At the SevenNet-l3i5 (machine-learned potential) level, rhombohedral aluminum carbide shows a cell volume V (hexagonal axes) of 244.8 Å³ and a number of formula units Z of 3.
At the GFN1-xTB (tight binding) level, Ga3PAs2 [Cc] shows a unit cell volume of 563.3 Å³, a number of atoms in the cell of 24 and a volume per atom of 23.47 Å³.
At the r2SCAN meta-GGA level, CoGe2HfNb [C2/m] shows a volume of the conventional unit cell (20 atoms) of 312.1 Å³ and a volume per atom of 15.61 Å³.
According to r2SCAN meta-GGA, B2PRu5Ta2 [P4/mbm] has a volume of the unit cell (20 atoms) of 247.4 Å³.